First-principles data

Compound; Symmetry; Case; Functional; Remark; Highest zone-center phonon frequency [cm-1]
rhombohedral ordered Mg0.25Cd0.5Zn0.25Te; No. 160; -; DFT-HSE06; without LO-TO splitting; 267
hexagonal calcium palladium telluride CaPdTe; No. 194; -; DFT-r2SCAN; "has imaginary modes; without LO-TO splitting"; 225
monoclinic Ba2GaGeN; No. 11; -; r2SCAN+rVV10; without LO-TO splitting; 597
trigonal nickel manganese oxide NiMn2O8; No. 147; -; r2SCAN+U+rVV10; without LO-TO splitting; 1049
pyrochlore-type scandium pyrosilicate; -; -3% biaxial strain in the (111) plane, other dimensions held; DFT-r2SCAN; without LO-TO splitting; 974
C10H12O8; P-1; at 6 GPa; rVV10; without LO-TO splitting; 3176
Cd6SnSiNF; F-43m; -; DFT-HSE06; without LO-TO splitting; 353
hexagonal zirconium nickel germanide Zr6NiGe2; No. 189; -; SevenNet-l3i5 (machine-learned potential); without LO-TO splitting; 220
monoclinic intermetallic Mg3Pd6Ag2Au; No. 12; +0.8% biaxial strain in the (001) plane; SevenNet-l3i5 (machine-learned potential); without LO-TO splitting; 237
BaZn4La; F-43m; -; DFT-HSE06; without LO-TO splitting; 130
orthorhombic AlAsS4; No. 23; -; r2SCAN+rVV10; without LO-TO splitting; 505
Pb2SnSTe2; P-3m1; -; DFT-PBEsol; without LO-TO splitting; 179